Calculated properties

- beta-GaSe: PET-OMat-S+D3(BJ) (machine-learned potential) volume of the unit cell 196.4 Å³, number of formula units Z 4
- orthorhombic Ca$_3$Sb$_4$Y$_2$ (space group Pna2$_1$, orthorhombic): r2SCAN meta-GGA volume of the unit cell (36 atoms) 1083 Å³, volume per atom 30.07 Å³
- orthorhombic Ge$_2$Sn (space group Imm2, orthorhombic): GGA-PBE cell volume V (Z = 4) 333.8 Å³
- Zn3SeTe2 (space group I-4m2): SevenNet-0 (machine-learned potential) conventional cell volume 330.4 Å³, number of formula units Z 2, volume per atom 27.53 Å³
- rhombohedral HSe$_2$Ta (space group R3m, rhombohedral): r²SCAN+D3(BJ) unit-cell volume (hexagonal axes) 202.4 Å³, number of atoms in the cell 12
- hcp Ru (space group P63/mmc): BLYP unit cell volume 28.98 Å³, number of atoms in the cell 2
- Au4PbGeP4 (space group Amm2): PET-OMat-S (machine-learned potential) cell volume 419.0 Å³, number of formula units Z 2, volume per atom 20.95 Å³
- orthorhombic AlGaO$_4$Zn (space group Imma, orthorhombic): r2SCAN meta-GGA cell volume (28 atoms) 276.4 Å³
- trigonal AlCr$_2$N$_4$W (space group P3m1, trigonal): MACE-MPA-0 (machine-learned potential) cell volume (16 atoms) 142.5 Å³, volume per atom 8.904 Å³
- TiRu2FeC (space group C2/m): GGA-PBEsol unit-cell volume (10 atoms) 118.1 Å³, volume per atom 11.81 Å³
- Mg2SSe (space group P-4m2): RPBE unit cell volume 208.9 Å³, number of formula units Z 2
- orthorhombic As$_3$Ga$_6$N$_2$Sb (space group Pmm2, orthorhombic): PET-OMat-S (machine-learned potential) volume of the conventional unit cell 238.1 Å³, number of formula units Z 1, volume per atom 19.84 Å³
- Na4HgTlSb (space group R3m): r2SCAN meta-GGA conventional cell volume (hexagonal axes) 585.5 Å³, number of formula units Z 3, volume per atom 27.88 Å³
- tetragonal CdSe$_5$Sn$_4$ (space group I4/mmm, tetragonal): GGA-PBEsol volume of the unit cell (20 atoms) 512.5 Å³
- tetragonal BeO (space group P4$_2$/mnm, tetragonal): r2SCAN meta-GGA volume of the conventional unit cell 57.12 Å³, number of formula units Z 4, volume per atom 7.140 Å³
- HfSn2O6 (space group P21/c): r²SCAN+rVV10 cell volume (Z = 8) 855.4 Å³
- Li2AuBi (space group F-43m): r²SCAN+rVV10 cell volume V (16 atoms) 301.6 Å³
- orthorhombic Cu$_3$La$_3$Ni$_2$ (space group Cmcm, orthorhombic): r2SCAN meta-GGA volume of the conventional unit cell 677.1 Å³, number of atoms in the cell 32, volume per atom 21.16 Å³
- orthorhombic CoPtRuSi$_6$ (space group Imm2, orthorhombic): GGA-PBE unit cell volume (Z = 2) 264.6 Å³
- monoclinic La$_2$S$_3$ (space group C2/m, monoclinic): PET-MAD-S 1.6 (machine-learned potential) unit-cell volume (Z = 4) 626.6 Å³
- CaIrGe (space group Pnma): r2SCAN meta-GGA unit cell volume 225.4 Å³, number of formula units Z 4
- Hf3Zr3PtNi (space group R3): r²SCAN+rVV10 volume of the conventional unit cell (hexagonal axes, Z = 3) 462.5 Å³
- hexagonal Ga$_3$Hf$_3$Rh$_2$ (space group P$\bar{6}$2m, hexagonal): r2SCAN meta-GGA conventional cell volume 141.0 Å³, number of atoms in the cell 8
- orthorhombic B$_2$ScW (space group Amm2, orthorhombic): GGA-PBEsol unit cell volume 88.98 Å³, number of formula units Z 2
- LaIn3 (space group Pm-3m): GGA-PBEsol unit-cell volume (Z = 1) 104.6 Å³
- orthorhombic Au$_2$Ni (space group Cmmm, orthorhombic): EAM (force field) (remark: doubtful: it relaxed to a cell whose proportions differ from the given one's by over 8%) unit-cell volume 181.6 Å³, number of formula units Z 4
- NaLiSrSiO4 (space group I-4): HISS conventional cell volume (Z = 2) 189.0 Å³
- cubic FeSc (space group Pm$\bar{3}$m, cubic): GGA-PBEsol unit-cell volume (Z = 1) 29.62 Å³
- orthorhombic FeMoV$_2$ (space group Pmma, orthorhombic): GGA-PBEsol conventional cell volume 101.8 Å³, number of atoms in the cell 8
- zinc-blende TeZn: PET-MAD-S 1.6+D3(BJ) (machine-learned potential) volume of the conventional unit cell 223.8 Å³, number of formula units Z 4
- monoclinic O$_6$Pb$_3$U (space group C2/c, monoclinic): r2SCAN meta-GGA cell volume 1437 Å³, number of atoms in the cell 80, volume per atom 17.96 Å³
- hexagonal In$_6$SrZn$_4$ (space group P$\bar{6}$m2, hexagonal): r²SCAN+rVV10+SOC volume of the conventional unit cell (Z = 1) 246.4 Å³